Calculated properties

TlCuMn2Cl6 in C2/c / r²SCAN+U+rVV10 / E above hull: 111 meV per atom / ρ_calc: 3.69 g/cc / energy of formation including the spin-orbit interaction: -1.216 eV/atom
CaCuO2 in Pnma / r²SCAN+U / E above hull: 30 meV per atom / ρ_calc: 4.91 g/cc
Cu₃Ba₂F₁₀ in C2/m / DFT-r2SCAN / E above hull: 22 meV per atom / energy of cohesion: 4.42 eV/atom / ρ_calc: 5.34 g/cc
VSc₂CaO₆ in P1 / r²SCAN+U / E above hull: 94 meV per atom / ρ_calc: 3.91 g/cc
BiSe₂ in C2/m / r²SCAN+rVV10 / E above hull: 15 meV per atom / energy of cohesion: 3.00 eV/atom / ρ_calc: 7.30 g/cc / energy of formation including the spin-orbit interaction: -0.269 eV/atom
Li3CoO3 in P-1 / r²SCAN+U / E above hull: 79 meV per atom / ρ_calc: 3.13 g/cc
β-InSe in P63/mmc / r²SCAN+rVV10 / E above hull: 0.0 meV per atom / energy of cohesion: 3.33 eV/atom / ρ_calc: 5.44 g/cc [experiment: density = 5.55 g/cm³ (hexagonal)]
In₂ScKBr₆ in R3̄ / r²SCAN+rVV10 / E above hull: 30 meV per atom / energy of cohesion: 3.39 eV/atom / ρ_calc: 3.86 g/cc
Cs2LiYBi2 in Ibam / r²SCAN+rVV10 / E above hull: 14 meV per atom / energy of cohesion: 2.88 eV/atom / ρ_calc: 5.29 g/cc / energy of formation including the spin-orbit interaction: -0.764 eV/atom
CrZnO₃ in C2/c / r²SCAN+U / E above hull: 78 meV per atom / ρ_calc: 5.21 g/cc
Bi₄Rh₄Nb₃Li in I4̄2m / DFT-r2SCAN / E above hull: 0.0 meV per atom / energy of cohesion: 4.71 eV/atom / ρ_calc: 10.29 g/cc / energy of formation including the spin-orbit interaction: -0.348 eV/atom
C₁₀H₈F₅O₄Re in P1̄ / r²SCAN+rVV10 / E above hull: 353 meV per atom / energy of cohesion: 4.93 eV/atom / ρ_calc: 2.82 g/cc / energy of formation including the spin-orbit interaction: -0.651 eV/atom
CrPSe₃ in P2₁/m / r²SCAN+rVV10 / E above hull: 26 meV per atom / energy of cohesion: 3.53 eV/atom / ρ_calc: 4.75 g/cc
CoAgF₄ in Cmmm / r²SCAN+U / E above hull: 27 meV per atom / ρ_calc: 4.86 g/cc
TlNaI₂ in R3̄m / r²SCAN+rVV10 / E above hull: 18 meV per atom / energy of cohesion: 2.68 eV/atom / ρ_calc: 5.36 g/cc / energy of formation including the spin-orbit interaction: -1.031 eV/atom
MgRb₂Po₂ in Ibam / r²SCAN+rVV10 / E above hull: 0.0 meV per atom / energy of cohesion: 2.73 eV/atom / ρ_calc: 4.76 g/cc / energy of formation including the spin-orbit interaction: -0.969 eV/atom
CsKMg2Bi2 in P4mm / r²SCAN+rVV10 / E above hull: 13 meV per atom / energy of cohesion: 2.36 eV/atom / ρ_calc: 4.92 g/cc / energy of formation including the spin-orbit interaction: -0.599 eV/atom
KSm(SO4)2 in P-1 / DFT-r2SCAN (remark: 4f levels left out) / E above hull: 6 meV per atom / ρ_calc: 3.88 g/cc
C₈H₁₆Br₄S₂Te in P2₁/c / r²SCAN+rVV10 / E above hull: 21 meV per atom / energy of cohesion: 3.88 eV/atom / ρ_calc: 2.69 g/cc / energy of formation including the spin-orbit interaction: -0.208 eV/atom
C₇H₈N₂O₂ in Cc / r²SCAN+rVV10 / E above hull: 315 meV per atom / energy of cohesion: 4.77 eV/atom / ρ_calc: 1.53 g/cc
NpLiBr₅ in C2/c / r²SCAN+rVV10 / E above hull: 60 meV per atom / energy of cohesion: 3.59 eV/atom / ρ_calc: 4.53 g/cc / energy of formation including the spin-orbit interaction: -1.596 eV/atom
ordered CuInTe₁.₅S₀.₅ in C2 / r²SCAN+rVV10 / E above hull: 20 meV per atom / energy of cohesion: 3.41 eV/atom / ρ_calc: 5.86 g/cc / energy of formation including the spin-orbit interaction: -0.383 eV/atom
Ni₂CuAsO₆ in R3 / r²SCAN+U / E above hull: 72 meV per atom / ρ_calc: 6.11 g/cc
Fe₃YSr₂O₈ in P4/mmm / r²SCAN+U / E above hull: 0.0 meV per atom / ρ_calc: 5.31 g/cc
NiCs₂F₅ in P4/mmm / r²SCAN+U / E above hull: 0.0 meV per atom / ρ_calc: 4.17 g/cc
PH₅I₂ in Cm / r²SCAN+rVV10 / E above hull: 48 meV per atom / energy of cohesion: 2.33 eV/atom / ρ_calc: 2.78 g/cc / energy of formation including the spin-orbit interaction: -0.059 eV/atom
Ga₄NiCdO₈ in R3m / r²SCAN+U / E above hull: 51 meV per atom / ρ_calc: 6.34 g/cc
Cr₂Al₃Y₃O₁₂ in Ia3̄d / r²SCAN+U / E above hull: 0.0 meV per atom / ρ_calc: 4.78 g/cc
HgYNaCl₆ in P3̄1c / r²SCAN+rVV10 / E above hull: 25 meV per atom / energy of cohesion: 3.50 eV/atom / ρ_calc: 3.66 g/cc / energy of formation including the spin-orbit interaction: -1.933 eV/atom
PuPt₃Rb₂S₆ in Fmmm / r²SCAN+rVV10 / E above hull: 0.0 meV per atom / energy of cohesion: 4.65 eV/atom / ρ_calc: 6.80 g/cc
ZnPbK₂Cl₆ in R3̄ / r²SCAN+rVV10 / E above hull: 62 meV per atom / energy of cohesion: 3.20 eV/atom / ρ_calc: 3.43 g/cc / energy of formation including the spin-orbit interaction: -1.723 eV/atom
CuLaS₂ in Pnma / DFT-r2SCAN / E above hull: 78 meV per atom / energy of cohesion: 5.06 eV/atom / ρ_calc: 4.73 g/cc [experiment: CuLaS2 (monoclinic, P21/c): density = 5.29 g/cm³ (single crystal, directly measured density)]